Calculations on SrSbO₃ (space group P2₁/c) with r2SCAN meta-GGA yield an electrons per atom (filled shells, Sb 5s) of 1.2, a band centre from the valence band top (filled shells, Sb 5s) of -7.53 eV, an electrons per atom (filled shells, Sb 5p) of 1.2, a band centre from the valence band top (filled shells, Sb 5p) of -5.79 eV, an electrons per atom (filled shells, O 2p) of 5.2 and a band centre from the valence band top (filled shells, O 2p) of -3.77 eV. With r2SCAN meta-GGA, we obtain for Tb₆Ni₂Sn (space group Immm) an electrons per atom (filled shells, Sn 5p) of 3.1 and a band centre from the Fermi level (filled shells, Sn 5p) of -2.40 eV. With r²SCAN+U, we obtain for BiCuTeO₆ (space group P4₂nm) an electrons per atom (filled shells, Te 5s) of 0.7, a band centre from the Fermi level (filled shells, Te 5s) of -10.87 eV, an electrons per atom (filled shells, Te 5p) of 1.3, a band centre from the Fermi level (filled shells, Te 5p) of -6.60 eV, an electrons per atom (filled shells, O 2p) of 5.0 and a band centre from the Fermi level (filled shells, O 2p) of -3.75 eV. Calculations on La₂Ru₁₂Si₇ (space group P6̄) with r2SCAN meta-GGA yield an electrons per atom (filled shells, La 5d) of 2.2, a band centre from the Fermi level (filled shells, La 5d) of -2.60 eV, an electrons per atom (filled shells, La 4f) of 0.2, a band centre from the Fermi level (filled shells, La 4f) of -1.72 eV, an electrons per atom (filled shells, Ru 4d) of 7.4 and a band centre from the Fermi level (filled shells, Ru 4d) of -2.46 eV.